Computed values

crystal & symmetry & functional & remark & K/G & v$_l$ [km s⁻¹] & transverse elastic wave velocity v$_t$ [km s⁻¹] & average sound velocity [km s⁻¹] & Debye temperature (Θ$_D$) [K] & minimum lattice thermal conductivity [W/(m·K)] \\
\hline
V$_2$O$_{11}$S$_2$ & P2$_1$/c & r2SCAN meta-GGA & - & 1.84 & 5.29 & 2.97 & 3.30 & 412 & 1.1 \\
K$_2$Mn$_3$V$_2$O$_{11}$C & P6$_3$/m & r2SCAN+U & - & 2.24 & 5.96 & 3.15 & 3.52 & 438 & 1.2 \\
Sr7CaN3 & P3m1 & r2SCAN+rVV10 & metallic, and in good metals electrons carry most of the heat & 2.43 & 3.54 & 1.82 & 2.04 & 192 & 0.40 \\
SnZnF$_6$ & Fm$\bar{3}$m & r2SCAN meta-GGA & - & 2.64 & 5.92 & 2.97 & 3.33 & 396 & 1.1 \\
YCu2AgP2 & P-3m1 & r2SCAN meta-GGA & metallic, and in good metals electrons carry most of the heat & 2.32 & 4.95 & 2.59 & 2.90 & 339 & 0.87 \\
Pt$_4$La$_3$Si$_4$ & Immm & r2SCAN meta-GGA & metallic, and in good metals electrons carry most of the heat & 2.83 & 4.37 & 2.14 & 2.40 & 262 & 0.64 \\
CrWSi$_2$ & P4mm & r2SCAN meta-GGA & metallic, and in good metals electrons carry most of the heat & 1.53 & 6.91 & 4.09 & 4.53 & 576 & 1.5 \\
Cs2CeSc2Se6 & C2/m & r2SCAN+rVV10 & - & 1.89 & 3.57 & 1.99 & 2.22 & 208 & 0.42 \\
SnInAgS$_4$ & Imma & r2SCAN meta-GGA & - & 2.94 & 4.56 & 2.21 & 2.48 & 261 & 0.62 \\
Al$_2$Pd$_4$La$_3$ & C2/m & r2SCAN meta-GGA & metallic, and in good metals electrons carry most of the heat & 3.83 & 3.94 & 1.74 & 1.96 & 207 & 0.52 \\
Ag$_2$Sc$_2$La & P4/mbm & r2SCAN meta-GGA & metallic, and in good metals electrons carry most of the heat & 2.66 & 3.88 & 1.94 & 2.18 & 229 & 0.54 \\
AlRbP$_2$S$_7$ & C2 & r2SCAN+rVV10 & - & 1.70 & 4.19 & 2.41 & 2.67 & 277 & 0.61 \\
Rb$_4$H$_2$S & I4$_1$/amd & r2SCAN+rVV10 & - & 1.83 & 3.07 & 1.73 & 1.92 & 180 & 0.36 \\
In$_3$La$_{10}$As$_3$ & P$\bar{6}$2m & r2SCAN meta-GGA & metallic, and in good metals electrons carry most of the heat & 1.94 & 3.64 & 2.01 & 2.24 & 210 & 0.42 \\
VNb$_2$Sb & Ama2 & r2SCAN meta-GGA & metallic, and in good metals electrons carry most of the heat & 1.98 & 5.72 & 3.14 & 3.50 & 403 & 1.0 \\
Bi$_2$Sr$_6$AsP & P2$_1$/c & r2SCAN+rVV10 & - & 1.96 & 3.49 & 1.92 & 2.14 & 191 & 0.36 \\